Q: What does HSE06+BSE give for a sheet of InSbSe (space group Cm) (1 layer)?
A: The binding energy of the lowest direct exciton is 0.623 eV and the energy of the lowest bright exciton is 1.813 eV.

Q: What does r2SCAN meta-GGA give for Ni2In-type SrF2 (space group P6_3/mmc, #194)?
A: The electron effective mass is 0.51 m_e.

Q: What does r2SCAN+rVV10 give for F-43m GaP(110) on Cmc21 SrBi2Ta2O9(100), fit 2?
A: The shortest distance across is 1.63 Å.

Task: estimate the r2SCAN meta-GGA result for RbSrCl3 (space group R-3) (remark: doubtful).
Answer: hole mass (harmonic mean over directions) 2.220 m_e

Q: What does r2SCAN+SOC give for p-type transport in CrY2N4 (space group P2_1/m, #11)?
A: The highest power factor over relaxation time (300 K) is 10 ×10¹⁰ W/(m K² s), the highest power factor over relaxation time (600 K) is 20 ×10¹⁰ W/(m K² s) and the highest power factor over relaxation time (900 K) is 25 ×10¹⁰ W/(m K² s).

Task: estimate the r2SCAN meta-GGA result for AlPbF7 (space group P-1, #2).
Answer: formation energy -2.83 eV/atom

Q: What does r2SCAN+SOC give for Mo2FeB2 (space group P4/mbm)?
A: The magnetic moment is 0.47 μB/atom.

Task: estimate the r2SCAN with HSE06 band edges result for a magnesium atom occupying an indium lattice site (Mg_In) in TaInSr2O6 (space group I4/m, #87) (remark: further charges may be stable; The perfect crystal gains by a distortion that a defect or a carrier set off in another calculation, so it is probably unstable at 0 K, and these numbers are for the undistorted form).
Answer: zero phonon line (electron capture at charge 0) 4.88 eV, relaxation energy (electron capture at charge 0) 1.25 eV, mean phonon energy (electron capture at charge 0) 50 meV, lower bound on the Huang Rhys factor (electron capture at charge 0) 25.0, classical barrier to nonradiative capture (electron capture at charge 0) 2.63 eV and emission peak if radiative (electron capture at charge 0) 3.63 eV

Task: estimate the r2SCAN meta-GGA result for Ir5Ba6O16 (space group Cmce, #64).
Answer: net spin moment (with spin-orbit coupling) 0.26 μB per formula unit

Q: What does r2SCAN+rVV10 give for Mn2C (space group Pnnm, #58)?
A: The density of states within about 0.4 eV of the Fermi level is 0.435 states/eV per atom, the spin polarisation near the Fermi level is -15.57 % and the largest spin moment on one atom is 2.642 μB.

Task: estimate the r2SCAN meta-GGA result for RhTb2Si3 (space group P6_3/mmc, #194).
Answer: states at the Fermi level per eV per atom of its element (Tb 5d) 0.33, states at the Fermi level per eV per atom of its element (Rh 4d) 0.28 and states at the Fermi level per eV per atom of its element (Si 3p) 0.15

Task: estimate the rev-vdW-DF2 result for SbAs3Se6 (space group P2_1/m, #11).
Answer: electron effective mass 0.20 m_e